DFT (r2SCAN) predicts that rhombohedral ZrHfS4 (R-3m, #166) has a unit cell volume (hexagonal axes) of 348.4 Å³ and a number of atoms in the cell of 18.
MACE-MPA-0 (machine-learned potential) predicts that Sn3CdS4 (Pm-3m) has a cell volume V (8 atoms) of 192.8 Å³.
DFT (r2SCAN) predicts that orthorhombic Ti11PdP8 (Pbam, #55) has a unit-cell volume (40 atoms) of 602.0 Å³.
DFT (r2SCAN) predicts that dyscrasite (Ag3Sb) (Pmm2, #25) has a unit cell volume of 78.80 Å³ and a number of atoms in the cell of 4.
HSE06+D3 predicts that Ag2ZnSiSe3S (Cm) has a unit cell volume (Z = 2) of 358.4 Å³.
BEEF-vdW predicts that A15 Nb3Rh has a unit cell volume (8 atoms) of 138.4 Å³.
DFT (PBEsol) predicts that tetragonal ThNi2Si2 (I4/mmm, #139) has a cell volume V (Z = 2) of 154.8 Å³.
DFT (r2SCAN) gives cubic VCo2Be (Fm-3m, #225) a volume of the unit cell (16 atoms) of 165.4 Å³.
DFT (r2SCAN) gives K3BaCu7S6 (C2/m) a conventional cell volume of 724.9 Å³, a number of atoms in the cell of 34 and a volume per atom of 21.32 Å³.
PET-OMAD-S (machine-learned potential) predicts that tetragonal Hf3Ga2 (P4/mbm, #127) has a unit-cell volume (Z = 2) of 188.1 Å³.
DFT (r2SCAN) predicts that tetragonal Mg3ZnS4 (I-42m, #121) has a conventional cell volume of 350.1 Å³ and a number of atoms in the cell of 16.
rev-vdW-DF2 gives tetragonal Cd2TeSe (P4mm, #99) a conventional cell volume of 110.9 Å³, a number of atoms in the cell of 4 and a volume per atom of 27.74 Å³.
DFT (r2SCAN) predicts that monoclinic Li2TlBO3 (C2/m, #12) has a unit cell volume of 431.2 Å³ and a number of formula units Z of 4.
DFT (r2SCAN) gives monoclinic sodium iridate (C2/m, #12) a conventional cell volume of 270.2 Å³ and a number of formula units Z of 4.
DFT (PBEsol) gives tetragonal titanium orthosilicate (I41/a, #88) (remark: doubtful: it relaxed to a cell whose proportions differ from the given one's by over 8%) a conventional cell volume (Z = 4) of 211.1 Å³.
WC predicts that tetragonal BaAg2O2 (I41/amd, #141) has a unit cell volume (20 atoms) of 363.0 Å³.
PET-OMat-S (machine-learned potential) gives tetragonal InAlSb2 (I-42d, #122) a volume of the conventional unit cell of 530.7 Å³ and a number of formula units Z of 4.
r²SCAN+rVV10 predicts that FeOCl·2H2O (Cmc21) has a unit cell volume of 369.7 Å³ and a number of formula units Z of 4.
r²SCAN+rVV10 gives orthorhombic LiSrBi (Pnma, #62) a unit cell volume of 342.7 Å³, a number of atoms in the cell of 12 and a volume per atom of 28.56 Å³.
DFT (r2SCAN) predicts that orthorhombic La2NiGaSn5 (Amm2, #38) has a cell volume (Z = 2) of 466.7 Å³.
r²SCAN+rVV10 gives trigonal GeSiTe3 (P-31m, #162) a cell volume V of 290.0 Å³, a number of atoms in the cell of 10 and a volume per atom of 29.00 Å³.
r²SCAN+rVV10 predicts that tetragonal KVO2 (I-42d, #122) has a unit cell volume of 243.0 Å³ and a number of atoms in the cell of 16.
r²SCAN+rVV10 gives tetragonal europium diselenide (I4/mcm, #140) a unit cell volume of 306.5 Å³ and a number of atoms in the cell of 12.
DFT (r2SCAN) gives Ca2Cu2AsSb (Pmma) a unit cell volume of 260.9 Å³ and a number of formula units Z of 2.
DFT (PBEsol) gives orthorhombic MnFeGa (Pnma, #62) a cell volume V (12 atoms) of 148.7 Å³.
hybrid DFT (HSE06) predicts that orthorhombic HgPb3S2Se2 (Pmm2, #25) has a volume of the unit cell (8 atoms) of 214.3 Å³.
rVV10 gives rhombohedral Mo2SSe2Te (R3m, #160) a unit cell volume (hexagonal axes, 18 atoms) of 389.9 Å³.
r²SCAN+rVV10 predicts that orthorhombic CsYCuSe3 (Cmcm, #63) has a cell volume V of 687.1 Å³ and a number of formula units Z of 4.
WC predicts that LaCo3Si2 (P6/mmm) has a unit-cell volume of 84.51 Å³ and a number of atoms in the cell of 6.
r²SCAN+D3 predicts that MnP-type platinum monogermanide has a cell volume of 129.2 Å³, a number of atoms in the cell of 8 and a volume per atom of 16.15 Å³.
r²SCAN+rVV10 predicts that tetragonal KNi2S2 (I4/mmm, #139) has a cell volume V of 174.1 Å³ and a number of formula units Z of 2.
DFT (PBEsol) predicts that orthorhombic LaLu5IrS2 (Amm2, #38) has a volume of the unit cell of 397.1 Å³, a number of atoms in the cell of 18 and a volume per atom of 22.06 Å³.